Cu6Zn6Al (space group I4/mmm) (start: PBEsol) was studied in G₀W₀@PBEsol, where its lifetime of holes at 2 eV by G0W0 from PBEsol equals 18.1 fs, its inelastic mean free path of holes at 2 eV by G0W0 from PBEsol equals 9.5 nm and its inelastic mean free path of electrons at 5 eV by G0W0 from PBEsol equals 4.8 nm.